CaLaAl3O7 (Cmm2), at 300 K; r²SCAN; a-axis κph within one 100 nm crystallite: 1.9 W/mK; b-axis lattice thermal conductivity of a single 100 nm grain: 2.2 W/mK; lattice thermal conductivity along the c axis within a single 100 nm grain: 1.6 W/mK
orthorhombic ZnAl₄S₇ (Pmn2₁, no. 31); r2SCAN+rVV10 shifted to the HSE06 gap; photon energy hν at the 1 per micron onset of direct absorption: 4.49 eV; computed energy difference ΔE (absorption onset minus band gap): 0.31 eV; photon energy hν at the 10 per micron onset of direct absorption: 4.79 eV; direct-transition absorption coefficient α(589 nm): 0.00 per μm; ideal solar cell efficiency for a 0.5 μm thick absorber with direct absorption only: 0.0 %
rhombohedral ErPuI₆ (R3̄, no. 148); r2SCAN+rVV10; n(Er 5d) per atom summed over filled states: 1.8; n(Pu 6d) per atom summed over filled states: 2.0; n(Pu 5f) per atom summed over filled states: 5.3; Pu 5f-band center vs. VBM (occupied states): -0.57 eV; n(I 5p) per atom summed over filled states: 5.2; I 5p-band center vs. VBM (occupied states): -1.90 eV
hexagonal CoNb₃S₆ (P6₃22, no. 182); r²SCAN; frequency of the highest phonon mode: 417 cm⁻¹; phonon band center: 259 cm⁻¹; θD (from mean phonon frequency): 496 K; widest phononic band gap: 67 cm⁻¹; energy of zero-point lattice vibrations: 48.1 meV per atom; constant-volume specific heat capacity at 298 K: 0.409 J/g·K
tetragonal W₂Ga₅ (P4/mbm, no. 127); r²SCAN; frequency of the highest phonon mode: 267 cm⁻¹; phonon band center: 151 cm⁻¹; θD (from mean phonon frequency): 289 K; widest phononic band gap: 0 cm⁻¹; energy of zero-point lattice vibrations: 28.0 meV per atom; constant-volume specific heat capacity at 298 K: 0.232 J/g·K
tetragonal NaCa₂EuF₈ (I4/mmm, no. 139); HSE; computed min. direct gap: 5.35 eV
Se_Si at the C54-TiSi₂(311)/Si(111) interface, incorporated dose: 1.3x10^14 at/cm2; r²SCAN (remark: the contact is strongly strained; an idealized interface; this method failed its lab check); energy change on moving the impurity from the main interface site to a substitutional site in the silicon interior: 2.00 eV; site energy when replacing a host atom in the third silicon atomic layer, with the main interface site taken as zero: 1.05 eV; site energy when replacing a host atom in the second silicon atomic layer, with the main interface site taken as zero: 0.18 eV; energy on the substitutional site in the first atomic layer of Si relative to the main interface site: 0.65 eV; ΔE of X_Si in the first C54-TiSi₂ atomic layer vs. the main interface site: 0.00 eV; relative energy of a dopant substituting for Si in bulk C54 TiSi₂ (main interface site = 0): 0.58 eV
rhombohedral HgCdSeS (R3m, no. 160), substitutional Pm on the Hg site, in the growth limit that most favours this defect; r2SCAN+rVV10 with HSE06 band edges; formation energy in the +1 charge state with the Fermi level at the valence band maximum: 0.76 eV; formation energy in the 0 charge state with the Fermi level at the valence band maximum: 1.45 eV
tetragonal CuBe₂GaTe₄ (I4̄2m, no. 121); Boltzmann equation in r2SCAN+rVV10; coherence fraction κC/(κP + κC) at room temperature from r2SCAN BTE calculations: 0.32 %; max-to-min anisotropy ratio of the phonon thermal conductivity at room temperature from r²SCAN BTE calculations: 1.19; smallest principal value of the lattice thermal conductivity tensor at room temperature from the Boltzmann transport equation with r²SCAN: 18.94 W/mK; mean ratio of phonon line width to phonon frequency at room temperature (DFT-BTE, r2SCAN): 0.67 %; r2SCAN BTE lattice thermal conductivity at room temperature, averaged over x, y and z: 21.34 W/mK
monoclinic K₂ZrTiO₆ (Cm, no. 8), +1.6% [100] uniaxial strain, lateral dimensions fixed; G0W0+BSE; lowest direct exciton binding energy: 1.011 eV; photon energy of the first optically allowed exciton resonance: 3.537 eV; 589 nm refractive index with excitonic contributions included: 2.015
monoclinic NbO₂ (P2₁/c, no. 14); r2SCAN shifted to the HSE06 gap; computed energy difference ΔE (absorption onset minus band gap): 0.19 eV; photon energy hν at the 10 per micron onset of direct absorption: 1.29 eV; direct-transition absorption coefficient α(589 nm): 24 per μm; ideal solar cell efficiency for a 0.5 μm thick absorber with direct absorption only: 26.6 %
R-3m CuGaO2(01-12) on Ima2 Sr2In2O5(100); r2SCAN+rVV10 with HSE06 band edges; valence-band edge of the film above that of the substrate: -1.09 eV; conduction-band edge of the film above that of the substrate: -0.952 eV
orthorhombic YBi₂TaO₇ (Imma, no. 74); r²SCAN; electron density-of-states effective mass: 1.5 m0; Nc at room temperature: 4.5e+19 cm⁻³; gap to the next-higher conduction band: 0.30 eV; mh*: 4.8 m0; hole density-of-states effective mass: 10 m0; effective density of states in the valence band at room temperature: 8e+20 cm⁻³
double perovskite Sr₂InTaO₆, neutral Ta monovacancy, Ta-rich regime; r²SCAN; formation energy of the unrelaxed defect: 19.88 eV; net moment change: 1 μB
D022 TaPt3 (I4/mmm), (001) surface; r²SCAN; surface formation energy: 2.1 J m⁻²
orthorhombic BaCuScTeSe₂ (Cmcm, no. 63), electrons as charge carriers; HSE06+SOC; maximum power factor divided by relaxation time at room temperature: 4.2 ×10¹⁰ W/(m K² s); maximum power factor divided by relaxation time at 600 K: 11 ×10¹⁰ W/(m K² s); maximum power factor divided by relaxation time at 900 K: 20 ×10¹⁰ W/(m K² s)
ZrTiO4 (P2/c), self-trapped hole; r²SCAN; self-trapping energy: 0.42 eV; level position above the VBM: 1.36 eV; lattice distortion energy: 0.94 eV
orthorhombic NaLiCr₂Se₄ (Imma, no. 74); r²SCAN; energy above hull (E_hull): 32 meV per atom; cohesive energy: 3.55 eV/atom; ρ: 4.80 g/cm³
Na2FeSn(PO4)3 (C2); r2SCAN+U; Fe-projected spin moment magnitude from a calculation with spin-orbit coupling: 4.00 μB
monoclinic MgFe₂O₃ (C2/m, no. 12), 1.5 GPa; GGA-PBEsol (remark: not the ground state); net magnetic moment μ: 0.0 μB/atom
TaNb2SiC4 (P3m1), at 4.5 GPa; LDA; atomic volume: 12 Å^3/atom
orthorhombic PaSc₂Fe (Pnma, no. 62); r²SCAN; formation energy per atom: -0.1 eV/atom
monoclinic Dy₂MoO₆ (C2/c, no. 15); r²SCAN; dNN(Mo–O): 1.79 Å; dNN(Dy–O): 2.17 Å
trigonal TaNbCSe₂ (P3m1, no. 156); r2SCAN+rVV10; ε1 at 633 nm: 8.0; absorptive part ε2 of the complex permittivity for 633 nm light: 8.4